{"compound": "K2GeClBr5", "space_group": "I4mm", "method": "HSE", "volume of the unit cell [Å³]": 568.8, "number of atoms in the cell": 18, "volume per atom [Å³]": 31.60}
{"compound": "tetragonal gallium aluminum phosphide (Ga₂AlP₃)", "space_group": "I-4m2, tetragonal", "method": "GGA-PBE", "volume of the unit cell [Å³]": 250.4, "number of atoms in the cell": 12}
{"compound": "K2PBr5", "space_group": "C2", "method": "MACE-MPA-0 (machine-learned potential)", "volume of the unit cell [Å³]": 675.8, "number of atoms in the cell": 16, "volume per atom [Å³]": 42.24}
{"compound": "rock-salt PbTe", "space_group": "Fm-3m", "method": "GFN1-xTB (tight binding)", "volume of the unit cell (8 atoms) [Å³]": 240.9, "volume per atom [Å³]": 30.12}
{"compound": "hexagonal GeO", "space_group": "P6₃mc, hexagonal", "method": "rev-vdW-DF2", "volume of the unit cell (8 atoms) [Å³]": 133.9}
{"compound": "Sn2Si3GeSb8", "space_group": "Pm", "method": "PET-MAD-S 1.6 (machine-learned potential)", "volume of the unit cell [Å³]": 443.1, "number of formula units Z": 1, "volume per atom [Å³]": 31.65}
{"compound": "SnSiAs2", "space_group": "I-42d", "method": "TPSS", "volume of the unit cell [Å³]": 381.5, "number of atoms in the cell": 16}
{"compound": "triclinic C₆H₄F₄Br₂P₂", "space_group": "P-1, triclinic", "method": "r2SCAN+D3(BJ)", "volume of the unit cell [Å³]": 280.0, "number of formula units Z": 1, "volume per atom [Å³]": 15.56}
{"compound": "orthorhombic GeSSe", "space_group": "Cmmm, orthorhombic", "method": "rVV10", "volume of the unit cell [Å³]": 312.4, "number of formula units Z": 4}
{"compound": "Ag2AlBZrO6", "space_group": "R3m", "method": "GGA-PBEsol", "volume of the unit cell (hexagonal axes, Z = 3) [Å³]": 417.4}
{"compound": "La2InN", "space_group": "P63/mmc", "method": "PET-OMat-S (machine-learned potential)", "volume of the unit cell (Z = 2) [Å³]": 204.7, "volume per atom [Å³]": 25.58}
{"compound": "monoclinic platinum palladium telluride (PtPdTe₄)", "space_group": "P2₁/c, monoclinic", "method": "PET-MAD-S 1.6 (machine-learned potential)", "volume of the unit cell (12 atoms) [Å³]": 300.0}